Computed values

When RaTiO3 (space group Pm-3m) is calculated with r²SCAN, the V_zz(Ra) is 0.00 ×10²¹ V/m², the V_zz(Ti) is 0.00 ×10²¹ V/m², the V_zz(O) is 3.73 ×10²¹ V/m², the oxygen electric field gradient (EFG) asymmetry parameter is 0.00, the O quadrupolar coupling magnitude is 2.31 MHz and the highest pure quadrupole resonance frequency of oxygen is 0.693 MHz.
We ran r²SCAN on CuMoO3 (space group P21/m) and found that its magnetic moment is 0.00 μ_B/atom.
We ran r²SCAN on Sm3OSF5 (space group Pm) (remark: 4f levels left out) and found that its calculated electronic band gap is 4.05 eV.
We ran GGA-PBEsol on Ca2Li3Ga (space group Cm) and found that its bulk modulus K is 23 GPa.